Simulation summary

* BaAl2Se2S2 in F222, no. 22: HSE06 cell volume 772.5 Å³, number of atoms in the cell 28
* C3H3IN2O3 in P21/m: SCAN+rVV10 cell volume (24 atoms) 296.1 Å³
* MgCdS2 in Cm: HSE06 cell volume (32 atoms) 770.1 Å³
* LuCuI4 in Pc, no. 7: HSE06 cell volume 508.3 Å³, number of formula units Z 2
* Ti2Ru5AlB2 in P4/mbm: r²SCAN cell volume (20 atoms) 248.6 Å³
* Ruddlesden-Popper Sr3Cr2O7: r²SCAN+U cell volume (Z = 2) 294.2 Å³
* KLi2AlF6 in Cmcm, no. 63: r²SCAN cell volume (Z = 4) 529.2 Å³
* TlTe in I4/mcm, no. 140: HSE06 cell volume (16 atoms) 549.6 Å³